{"compound": "LaCeB4C4", "space_group": "P4/m", "method": "SevenNet-0 (machine-learned potential)", "unit-cell volume [Å³]": 112.5, "number of formula units Z": 1, "volume per atom [Å³]": 11.25}
{"compound": "cubic La3Cu3As4", "space_group": "I-43d", "method": "r²SCAN+rVV10", "unit cell volume (Z = 4) [Å³]": 829.2}
{"compound": "half-Heusler LuNiSb", "space_group": "F-43m", "method": "LDA", "unit cell volume [Å³]": 227.6, "number of formula units Z": 4}
{"compound": "Pb2SbI", "space_group": "P4/mmm", "method": "PET-MAD-S 1.6 (machine-learned potential)", "unit-cell volume [Å³]": 140.9, "number of formula units Z": 1}
{"compound": "orthorhombic Ru4Rh2CoCuAl8", "space_group": "Cmmm", "method": "vdW-DF-C09", "unit cell volume [Å³]": 421.2, "number of formula units Z": 2, "volume per atom [Å³]": 13.16}
{"compound": "MgPdZn", "space_group": "Imma", "method": "r2SCAN", "unit cell volume (12 atoms) [Å³]": 193.3}
{"compound": "monoclinic MgCdZn2Se4", "space_group": "Cm", "method": "PBE+D3(BJ)", "unit-cell volume [Å³]": 403.6, "number of formula units Z": 2, "volume per atom [Å³]": 25.22}
{"compound": "Sr2Ge4Sb3As", "space_group": "Cm", "method": "r2SCAN", "volume of the conventional unit cell [Å³]": 550.3, "number of formula units Z": 2}
{"compound": "OsSnTe", "space_group": "Pmn21", "method": "PBEsol", "cell volume V [Å³]": 130.1, "number of atoms in the cell": 6}
{"compound": "primitive tetragonal LuRh4B4", "method": "r2SCAN", "cell volume (18 atoms) [Å³]": 206.3}
{"compound": "rhombohedral Cs2InBiI6", "space_group": "R-3", "method": "MACE-MPA-0 (machine-learned potential)", "unit cell volume (hexagonal axes) [Å³]": 1561, "number of formula units Z": 3, "volume per atom [Å³]": 52.05}
{"compound": "YZn2Ga6", "space_group": "P6/mmm", "method": "PET-OMat-S (machine-learned potential)", "cell volume (Z = 1) [Å³]": 171.0}
{"compound": "kesterite copper zinc germanium selenide", "method": "HSE06", "volume of the conventional unit cell (Z = 2) [Å³]": 354.2}
{"compound": "rhombohedral mercury sulfide (HgS)", "space_group": "R3m", "method": "PET-MAD-S 1.6 (machine-learned potential)", "cell volume V (hexagonal axes, Z = 15) [Å³]": 784.9}
{"compound": "orthorhombic Ga3Al3N4As2", "space_group": "Pmm2", "method": "PBEsol", "cell volume V [Å³]": 169.3, "number of atoms in the cell": 12, "volume per atom [Å³]": 14.11}
{"compound": "Be2Cd2ZnHgS6", "space_group": "Cm", "method": "PET-OMAD-S (machine-learned potential)", "cell volume V (24 atoms) [Å³]": 483.2}
{"compound": "Sc5Bi4Se", "space_group": "Immm", "method": "PBEsol", "cell volume V [Å³]": 498.1, "number of formula units Z": 2}
{"compound": "tetragonal LiCd3Ta2Pd18", "space_group": "I4mm", "method": "r2SCAN", "conventional cell volume (Z = 2) [Å³]": 742.6}
{"compound": "monoclinic Sc2GeTe4", "space_group": "C2/m", "method": "HSE06", "unit cell volume (Z = 2) [Å³]": 416.9}
{"compound": "cubic Laves phase Au2Na", "method": "MACE-MPA-0 (machine-learned potential)", "volume of the unit cell (Z = 8) [Å³]": 507.3, "volume per atom [Å³]": 21.14}
{"compound": "Nb2Pd", "space_group": "Fmmm", "method": "r2SCAN", "unit-cell volume [Å³]": 201.3, "number of formula units Z": 4}
{"compound": "trigonal MgCu8In3", "space_group": "P3m1", "method": "r2SCAN", "unit cell volume (12 atoms) [Å³]": 172.8}
{"compound": "hexagonal InGaS2", "space_group": "P-6m2", "method": "r²SCAN+D3(BJ)", "unit cell volume [Å³]": 191.3, "number of formula units Z": 2}
{"compound": "HfTiCrSi2", "space_group": "Cmmm", "method": "SevenNet-0 (machine-learned potential)", "remark": "doubtful: it relaxed to a cell whose proportions differ from the given one's by over 8%", "volume of the unit cell [Å³]": 303.9, "number of formula units Z": 4}
{"compound": "HfNbB3", "space_group": "Cmcm", "method": "r2SCAN", "volume of the unit cell [Å³]": 209.8, "number of formula units Z": 4}
{"compound": "B1 gallium phosphide", "method": "r2SCAN", "unit cell volume (8 atoms) [Å³]": 134.1, "volume per atom [Å³]": 16.76}
{"compound": "Lu2O3", "space_group": "P6/mmm", "method": "LAK", "unit cell volume (5 atoms) [Å³]": 85.64}
{"compound": "monoclinic C10H4Br4N2", "space_group": "Cc", "method": "r²SCAN+D3(BJ)", "conventional cell volume [Å³]": 1214, "number of atoms in the cell": 80, "volume per atom [Å³]": 15.18}
{"compound": "KNbO3", "space_group": "Amm2", "method": "PBE", "unit cell volume [Å³]": 134.2, "number of formula units Z": 2}
{"compound": "trigonal Y3N2", "space_group": "P-3m1", "method": "HSEsol+SOC", "cell volume V [Å³]": 89.36, "number of formula units Z": 1, "volume per atom [Å³]": 17.87}
{"compound": "tetragonal Mg2HgSeTe2", "space_group": "I-4m2", "method": "PBE", "unit cell volume (12 atoms) [Å³]": 390.5}
{"compound": "tetragonal Co2NiAl3", "space_group": "P4/mmm", "method": "r2SCAN", "unit cell volume [Å³]": 68.54, "number of atoms in the cell": 6, "volume per atom [Å³]": 11.42}